compound	space group	method	remark	total magnetic moment per formula unit [μB]
Al1 Co2 Mo1	#123	LDA	doubtful	0.00